Computed values

crystal  space group  functional  result
ScCuSrSeS₂  Cmcm, #63  r2SCAN  ε∞ 6.98; lattice contribution to the static dielectric constant 11.9; RI 2.64; birefringence δ 0.368; below-bandgap Fresnel reflectance 0.203; high-frequency polarizability α∞ 20.3 Å³ per formula unit
LiSbF₆ (lithium antimony hexafluoride)  R3̄, #148  r2SCAN  ε∞ 2.03; lattice contribution to the static dielectric constant 2.84; RI 1.42; birefringence δ 0.001; below-bandgap Fresnel reflectance 0.031; high-frequency polarizability α∞ 6.20 Å³ per formula unit
BaNiSe₂O₈  R3̄, #148  r²SCAN+U and HSE06  ε∞ 3.10; lattice contribution to the static dielectric constant 4.90; RI 1.76; birefringence δ 0.052; below-bandgap Fresnel reflectance 0.076; high-frequency polarizability α∞ 16.1 Å³ per formula unit
RbSb₄F₁₃  I4/m, #87  HSE06  ε∞ 2.57; RI 1.60; birefringence δ 0.033; below-bandgap Fresnel reflectance 0.054; high-frequency polarizability α∞ 23.3 Å³ per formula unit
Zn2Co3O8  P63mc  r²SCAN+U and HSE06  ε∞ 7.20; lattice contribution to the static dielectric constant 5.80; RI 2.68; birefringence δ 0.712; below-bandgap Fresnel reflectance 0.209; high-frequency polarizability α∞ 20.5 Å³ per formula unit
KSeO₂F (potassium fluoroselenite)  P2₁/m, #11  HSE06  ε∞ 2.35; RI 1.53; birefringence δ 0.103; below-bandgap Fresnel reflectance 0.044; high-frequency polarizability α∞ 6.79 Å³ per formula unit
MgCaSi₂P₄  I4̄, #82  HSE06  ε∞ 8.17; RI 2.86; birefringence δ 0.078; below-bandgap Fresnel reflectance 0.232; high-frequency polarizability α∞ 28.6 Å³ per formula unit
CrInBi₂O₆  P2₁/c, #14  r²SCAN+U and HSE06  ε∞ 5.92; lattice contribution to the static dielectric constant 70.1; RI 2.43; birefringence δ 0.044; below-bandgap Fresnel reflectance 0.174; high-frequency polarizability α∞ 18.8 Å³ per formula unit
AlZn₂AgO₄  I4̄2m, #121  r2SCAN  ε∞ 4.17; lattice contribution to the static dielectric constant 4.75; RI 2.04; birefringence δ 0.039; below-bandgap Fresnel reflectance 0.117; high-frequency polarizability α∞ 11.9 Å³ per formula unit
CrInScF₆  C2, #5  HSE06  ε∞ 2.43; RI 1.56; birefringence δ 0.014; below-bandgap Fresnel reflectance 0.048; high-frequency polarizability α∞ 12.3 Å³ per formula unit
ZnSiAsP  Cc  r2SCAN  ε∞ 10.2; lattice contribution to the static dielectric constant 1.70; RI 3.20; birefringence δ 0.026; below-bandgap Fresnel reflectance 0.274; high-frequency polarizability α∞ 14.5 Å³ per formula unit
YAgMgF6  P42nm  r2SCAN  ε∞ 2.26; lattice contribution to the static dielectric constant 4.44; RI 1.50; birefringence δ 0.035; below-bandgap Fresnel reflectance 0.040; high-frequency polarizability α∞ 9.27 Å³ per formula unit